Calculated properties

Formula  Space group  Method  Result
trigonal In₃SbSeS₂  P3m1  r²SCAN+rVV10  cell volume 401.0 Å³; number of atoms in the cell 14; volume per atom 28.64 Å³
monoclinic gallium chloride GaCl₃  C2/m  rev-vdW-DF2  volume of the conventional unit cell 465.1 Å³; number of atoms in the cell 16
orthorhombic tantalum rhodium telluride TaRhTe₄  Pmn2₁  r²SCAN+rVV10  cell volume V 637.7 Å³; number of atoms in the cell 24
rhombohedral hafnium molybdenum tungsten nitride Hf₃MoW₂N₆  R32  DFT (PBEsol)  unit-cell volume (hexagonal axes, Z = 3) 445.7 Å³
AgAuSc2O4  P-6m2  MACE-MPA-0 (machine-learned potential)  volume of the unit cell (Z = 1) 114.3 Å³; volume per atom 14.29 Å³
WSiC2  P-4m2  MACE-MPA-0 (machine-learned potential)  cell volume V 46.37 Å³; number of atoms in the cell 4
orthorhombic ordered AlP₀.₇₅As₀.₂₅  Amm2  DFT (r2SCAN)  conventional cell volume (16 atoms) 337.8 Å³; volume per atom 21.11 Å³
Th3Be2GaSi4  P-3m1  DFT (r2SCAN)  volume of the conventional unit cell 394.0 Å³; number of formula units Z 2